{"compound": "V2CP MAX phase", "space_group": "P63/mmc", "system": "no spin", "method": "r²SCAN", "mean atomic volume [Å^3/atom]": 11.0}